WGeSiO₆ (P2) by PBE → unit cell volume (9 atoms) 148.1 Å³
FeCdNa₂Cl₆ (P1) by r2SCAN+U → unit cell volume (10 atoms) 232.7 Å³
AlCo₈Nb₃ (Pmmm) by SevenNet-0 (machine-learned potential) → unit-cell volume (12 atoms) 149.7 Å³
Al₂PdPtLa (P4/nmm) by r2SCAN+SOC → cell volume V 195.2 Å³, number of formula units Z 2, volume per atom 19.52 Å³
cubic ZrO2 (Fm-3m) by PBEsol → conventional cell volume (12 atoms) 129.9 Å³
Rh₆Mg₂C (Fm3̄m) by r2SCAN → cell volume (Z = 4) 485.6 Å³
Ir5Ni (P4/mmm) by HSE06 → unit cell volume (6 atoms) 80.47 Å³
zinc-blende BeSe (F4̄3m) by AM05 → cell volume 135.6 Å³, number of formula units Z 4
CdLaCsSe₃ (Cmcm) by r2SCAN+rVV10 → conventional cell volume (24 atoms) 801.4 Å³, volume per atom 33.39 Å³
ZnMg₃O₄ (Pm3̄m) by r2SCAN → unit cell volume (8 atoms) 75.09 Å³
Ta₂BaO₆ (P4/mmm) by r2SCAN → unit cell volume 127.2 Å³, number of atoms in the cell 9
In₂O (Pn3̄m) by PBEsol → cell volume V 125.8 Å³, number of atoms in the cell 6
Zn3FeCr8Se16 (R3m) by r2SCAN → cell volume V (hexagonal axes, 84 atoms) 1751 Å³, volume per atom 20.85 Å³
TaCoAg (Cmcm) by PET-MAD-S 1.6 (machine-learned potential) → unit-cell volume 180.0 Å³, number of formula units Z 4
Eu2Ru5Si9 (I4/mmm) by PBE+U → unit cell volume 489.9 Å³, number of formula units Z 2, volume per atom 15.31 Å³
InGa₂Al₃As₄BiSb (Cm) by SOGGA → conventional cell volume (24 atoms) 617.5 Å³
B2 CoZr (Pm3̄m) by PBEsol → volume of the conventional unit cell 30.93 Å³, number of formula units Z 1, volume per atom 15.47 Å³
CsCl-type AuSc by PET-OMAD-S (machine-learned potential) → unit cell volume (2 atoms) 37.72 Å³, volume per atom 18.86 Å³
TiHfN₂ (R3m) by LDA → cell volume (hexagonal axes) 153.7 Å³, number of formula units Z 3, volume per atom 12.80 Å³
TaC2H6TeCl5 (Cmc21) by r2SCAN+rVV10 → unit cell volume 1038 Å³, number of atoms in the cell 60, volume per atom 17.30 Å³
B₄As₃P (P4̄3m) by r2SCAN → volume of the unit cell 105.3 Å³, number of formula units Z 1
K2ZrTeO6 (R3) by r2SCAN → unit cell volume (hexagonal axes, 30 atoms) 472.2 Å³
SnIrHf (Pnma) by PBEsol → unit cell volume 226.4 Å³, number of formula units Z 4
CTe₂ (P4₂/mnm) by optB88-vdW → unit-cell volume (Z = 2) 215.7 Å³, volume per atom 35.95 Å³